First-principles data

Compound, Space group, Functional, Cell volume per atom [Å³/atom]
Sr2AgAuCu2Si4, C222, HSE06, 19